Simulation summary

[r2SCAN] Mg8Ag in I4/mmm, tetragonal: elastic constant (C11) = 60.2 GPa, elastic constant (C12) = 27.7 GPa, elastic constant (C13) = 44.1 GPa, elastic constant (C33) = 39.3 GPa, elastic constant (C44) = 36.3 GPa, elastic constant (C66) = 29.7 GPa
[r2SCAN] Ba4SrCa8 in R-3m, rhombohedral: elastic constant (C11) = 26.9 GPa, elastic constant (C12) = 7.8 GPa, elastic constant (C13) = 4.7 GPa, elastic constant (C33) = 31.8 GPa, elastic constant (C44) = 6.8 GPa, elastic constant (C14) = 5.0 GPa
[r2SCAN] La2NiPdC in P4/mmm, tetragonal: elastic constant (C11) = 167 GPa, elastic constant (C12) = 57.5 GPa, elastic constant (C13) = 47.2 GPa, elastic constant (C33) = 251 GPa, elastic constant (C44) = 18.6 GPa, elastic constant (C66) = 37.4 GPa
[r2SCAN] ZrMnFeSi2 in I-4m2, tetragonal: elastic constant (C11) = 189 GPa, elastic constant (C12) = 127 GPa, elastic constant (C13) = 82.1 GPa, elastic constant (C33) = 264 GPa, elastic constant (C44) = 101 GPa, elastic constant (C66) = 129 GPa
[r2SCAN] CrRuRhGa in F-43m: elastic constant (C11) = 372 GPa, elastic constant (C12) = 157 GPa, elastic constant (C44) = 153 GPa
[r2SCAN] Mg2InGe in P21/m, monoclinic: elastic constant (C11) = 81.9 GPa, elastic constant (C12) = 35.3 GPa, elastic constant (C13) = 44.6 GPa, elastic constant (C22) = 106 GPa, elastic constant (C23) = 30.7 GPa, elastic constant (C33) = 60.2 GPa
[r2SCAN] Tb2FeSi2 in C2/m, monoclinic: elastic constant (C11) = 158 GPa, elastic constant (C12) = 62.1 GPa, elastic constant (C13) = 41.0 GPa, elastic constant (C22) = 182 GPa, elastic constant (C23) = 51.0 GPa, elastic constant (C33) = 189 GPa
[r2SCAN+rVV10] Ba2CrS3 in Pnma, orthorhombic: elastic constant (C11) = 65.7 GPa, elastic constant (C12) = 43.3 GPa, elastic constant (C13) = 34.1 GPa, elastic constant (C22) = 74.7 GPa, elastic constant (C23) = 23.5 GPa, elastic constant (C33) = 77.2 GPa
[r2SCAN] Ca3Ga2Sn2 in Immm, orthorhombic: elastic constant (C11) = 113 GPa, elastic constant (C12) = 17.2 GPa, elastic constant (C13) = 26.8 GPa, elastic constant (C22) = 76.1 GPa, elastic constant (C23) = 19.2 GPa, elastic constant (C33) = 102 GPa
[r2SCAN+rVV10] C12H14N4NiO6 in P-1, triclinic: elastic constant (C11) = 44.1 GPa, elastic constant (C12) = 16.6 GPa, elastic constant (C13) = 19.3 GPa, elastic constant (C22) = 22.4 GPa, elastic constant (C23) = 12.5 GPa, elastic constant (C33) = 41.0 GPa
[r2SCAN+rVV10] C6H8GdNO9S in P-1: elastic constant (C44) = 2.9 GPa, elastic constant (C55) = 27.3 GPa, elastic constant (C66) = 10.8 GPa, elastic constant (C14) = 3.7 GPa, elastic constant (C15) = 1.7 GPa, elastic constant (C16) = -0.5 GPa
[r2SCAN+rVV10] C11H10BrN3O in P-1, triclinic: elastic constant (C45) = -3.5 GPa, elastic constant (C46) = 5.5 GPa, elastic constant (C56) = -3.5 GPa
[r2SCAN] In2S3 in C2/m: elastic constant (C44) = 13.6 GPa, elastic constant (C55) = 22.2 GPa, elastic constant (C66) = 33.7 GPa, elastic constant (C15) = -5.0 GPa, elastic constant (C25) = 6.5 GPa, elastic constant (C35) = 1.4 GPa
[r2SCAN+U] CuFeV4O12 in C2, monoclinic: elastic constant (C44) = 27.3 GPa, elastic constant (C55) = 32.2 GPa, elastic constant (C66) = 37.1 GPa, elastic constant (C15) = 0.7 GPa, elastic constant (C25) = -3.7 GPa, elastic constant (C35) = -4.2 GPa
[r2SCAN+rVV10] La3SbP2 in Immm, orthorhombic: elastic constant (C11) = 122 GPa, elastic constant (C12) = 23.2 GPa, elastic constant (C13) = 62.3 GPa, elastic constant (C22) = 157 GPa, elastic constant (C23) = 22.3 GPa, elastic constant (C33) = 126 GPa
[r2SCAN+rVV10] OsCl2F2 in Cmmm, orthorhombic: elastic constant (C11) = 25.5 GPa, elastic constant (C12) = 15.4 GPa, elastic constant (C13) = 15.3 GPa, elastic constant (C22) = 30.9 GPa, elastic constant (C23) = 21.4 GPa, elastic constant (C33) = 147 GPa